Pt8Te3Se5 in Cm by r2SCAN+D3(BJ) → unit cell volume 664.4 Å³, number of formula units Z 2